DFT results

Rb3PuCl6 (space group No. 14) by r2SCAN+U -> band centre from the valence band top (filled shells, Cl 3p) -2.62 eV
SrGdCuTeSe2 (space group No. 63) by r2SCAN+rVV10 -> band centre from the valence band top (filled shells, Te 5s) -11.17 eV, electrons per atom (filled shells, Te 5p) 4.9, band centre from the valence band top (filled shells, Te 5p) -2.70 eV, electrons per atom (filled shells, Se 4p) 4.9, band centre from the valence band top (filled shells, Se 4p) -2.80 eV
AmBrCl (space group Pnma) by r2SCAN+rVV10 -> band centre from the valence band top (filled shells, Cl 3p) -5.50 eV
LuTeCl (space group No. 59) by r2SCAN+rVV10 -> band centre from the valence band top (filled shells, Te 5p) -2.24 eV, electrons per atom (filled shells, Cl 3p) 5.4, band centre from the valence band top (filled shells, Cl 3p) -4.43 eV
CeSe2S (space group No. 11) by r2SCAN+rVV10 -> band centre from the valence band top (filled shells, S 3p) -2.24 eV
LuAgSe2 (space group P212121) by r2SCAN -> band centre from the valence band top (filled shells, Se 4p) -2.84 eV
LiMnInCl4 (space group No. 11) by r2SCAN+U+rVV10 -> band centre from the valence band top (filled shells, Cl 3p) -2.55 eV
TlCaTeBr (space group R3m) by r2SCAN+rVV10 -> band centre from the valence band top (filled shells, Te 5p) -1.36 eV, electrons per atom (filled shells, Br 4p) 5.7, band centre from the valence band top (filled shells, Br 4p) -3.40 eV